Co₂In₃Sn₂Zr₄ (Pbam, orthorhombic) / DFT (r2SCAN) / elastic shear modulus 51 GPa / elastic modulus 131 GPa
AgCr₂S₄ (Fd3̄m, cubic) / DFT (r2SCAN) / elastic shear modulus 22.5 GPa / elastic modulus 62.1 GPa / Poisson ratio 0.38 / volumetric mass density 4.33 g/cm3 / modulus of hydrostatic compression 86.7 GPa / universal anisotropy index A^U 0.40
Ge₂PdSnSr (I4mm, tetragonal) / DFT (r2SCAN) / elastic shear modulus 23.6 GPa / elastic modulus 64.1 GPa / Poisson ratio 0.36 / volumetric mass density 6.71 g/cm3 / modulus of hydrostatic compression 74.0 GPa / universal anisotropy index A^U 0.15
titanium dioxide-II (Pbcn, orthorhombic) / r²SCAN+U / elastic shear modulus 98 GPa / elastic modulus 258 GPa; vs experimental value: TiO2 (phase not stated): Young's modulus 280 GPa (typical, dense ceramic); TiO2 (rutile, P42/mnm): shear modulus 112.4 GPa (298 K, isotropic average)
AlLiMg₂Se₃Te (P3̄m1, trigonal) / r²SCAN+rVV10 / elastic shear modulus 23 GPa / elastic modulus 58 GPa
IrY₃ (Pnma, orthorhombic) / DFT (r2SCAN) / elastic shear modulus 20.4 GPa / elastic modulus 55.2 GPa / Poisson ratio 0.35 / volumetric mass density 7.01 g/cm3 / modulus of hydrostatic compression 61.2 GPa / universal anisotropy index A^U 1.7
As₂HfTi (P3̄m1, trigonal) / DFT (r2SCAN) / elastic shear modulus 76.2 GPa / elastic modulus 191 GPa / Poisson ratio 0.25 / volumetric mass density 8.42 g/cm3 / modulus of hydrostatic compression 128 GPa / universal anisotropy index A^U 0.74
Ba2MgS3 (Pnma) / r²SCAN+rVV10 / elastic shear modulus 26.8 GPa / elastic modulus 67.6 GPa / Poisson ratio 0.26 / volumetric mass density 3.97 g/cm3 / modulus of hydrostatic compression 47.4 GPa / universal anisotropy index A^U 0.06